At the r²SCAN level, AuCu5 [P-62m] (on the lattice of AuZn5) shows a lowest optical-branch frequency at the BZ center (negative for an imaginary mode) of 69.44 cm⁻¹.
According to PBEsol, Cs5AuO2Se [P4/mmm] (on the lattice of Cs5AuO2Te) has a lowest optical-branch frequency at the BZ center (negative for an imaginary mode) of 23.25 cm⁻¹.
According to HSE06, Zr₃N [P6₃22] has a lowest optical-branch frequency at the BZ center (negative for an imaginary mode) of 112.4 cm⁻¹.
According to HSE06, NbRuSi [P4/nmm] has a lowest optical-branch frequency at the BZ center (negative for an imaginary mode) of 142.4 cm⁻¹.
According to MACE-MPA-0 (machine-learned potential), Ag₃AsS₂Te₂ [C2] has a lowest optical-branch frequency at the BZ center (negative for an imaginary mode) of 27.23 cm⁻¹.
According to HSE12s, SrMgZrPt₂ [I-4m2] has a lowest optical-branch frequency at the BZ center (negative for an imaginary mode) of 92.95 cm⁻¹.
At the PET-MAD-S 1.6 (machine-learned potential) level, Mg₃Pt₂PdGa₃ [P-62m] shows a lowest optical-branch frequency at the BZ center (negative for an imaginary mode) of 53.83 cm⁻¹.
According to HSE06, CaLi₂InS₄ [I-42m] has a lowest optical-branch frequency at the BZ center (negative for an imaginary mode) of 106.4 cm⁻¹.